Computed values

r2SCAN run on La2Ni4Ge3Sb (P4mm) finished: ρ_calc = 7.80 g/cc
r2SCAN run on Gd2GeO5 (P21/c) finished: mean Bader effective charge QB of Gd = 2.20 e, mean Bader effective charge QB of Ge = 2.43 e, mean Bader effective charge QB of O = -1.36 e
r2SCAN+D3(BJ) run on monoclinic ordered PtZr0.5Ti0.5S2Se2 (C2/m, No. 12), on the lattice of Hf2ZrTiS4Se4 finished: lowest optical phonon frequency at Γ (imaginary shown as negative) = -125.6 1/cm
r2SCAN run on orthorhombic Ta5V5Si6 (Amm2, No. 38) finished: D(EF) = 0.53 per eV per atom
r2SCAN+rVV10 with HSE06 band edges run on I-42d SiO2(001) on Pm-3m BaZrO3(100) finished: band offset VBM(SiO2) − VBM(BaZrO3) = -2.71 eV, band offset CBM(SiO2) − CBM(BaZrO3) = 0.436 eV
r2SCAN+U+rVV10 run on CoInTeO5 (P-1) finished: ρ_calc = 6.55 g/cc, ΔE vs. competing phases = 100 meV/atom
r2SCAN with HSE06 band edges run on monoclinic FeSbSe (P21/c, No. 14), H_i defect finished: E(1+/0) - E_VBM = 0.90 eV, donor ionization energy (1+/0) = 0.27 eV
HSE06 run on rhombohedral PuH2Cl (R-3m, No. 166) finished: theoretical band gap = 3.2 eV
r2SCAN run on orthorhombic Pd14AuIn (Amm2, No. 38) finished: net magnetic moment μ = 0.2 μB per atom
the RPA on formation and cohesion (on r2SCAN's orbitals) run on monoclinic Sc4SnO (C2/c, No. 15) (remark: from white Sn) finished: RPA energy of formation ΔEf = -1.28 eV/atom
r2SCAN+rVV10 run on tetragonal C2O5F2 (P41212, No. 92) finished: mean Bader effective charge QB of C = 2.40 e, mean Bader effective charge QB of O = -0.70 e, mean Bader effective charge QB of F = -0.65 e
r2SCAN run on tetragonal La5Sn3 (I4/mcm, No. 140) finished: D(EF) = 0.83 per eV per atom
PBEsol run on CdIn2PbO6 (R-3) finished: GH = 47.40 GPa, Young's modulus E in the Hill approximation = 125.2 GPa, elastic tensor component C11 = 212.3 GPa, elastic tensor component C12 = 106.7 GPa, elastic tensor component C13 = 65.95 GPa, elastic tensor component C33 = 164.7 GPa
r2SCAN+U shifted to the HSE06 gap run on tetragonal Na4UMo4O16 (I41/a, No. 88) finished: photon energy at which the direct absorption coefficient reaches 1 μm⁻¹ = 3.03 eV, theoretical absorption onset energy minus bandgap = 0.01 eV, photon energy at which the direct absorption coefficient reaches 10 μm⁻¹ = 5.70 eV, coefficient of direct absorption for 589 nm light = 0.00 per μm, ideal solar cell efficiency for a 0.5 μm thick absorber with direct absorption only = 1.7 %
r2SCAN run on monoclinic CuH10C10P2O2I (C2, No. 5) (remark: signs depend on the cell's orientation) finished: nonlinear optical coefficient d16 = -4.22 pm/V, nonlinear optical coefficient d23 = -2.37 pm/V, nonlinear optical coefficient d14 = 1.51 pm/V, nonlinear optical coefficient d22 = -0.77 pm/V
r2SCAN run on tetragonal La2YMgCo (P4/mmm, No. 123) finished: C_abs/V of a small sphere in water (400–700 nm) = 22 μm²/μm³, C_abs/V of a small sphere in water (700–1350 nm) = 6.0 μm²/μm³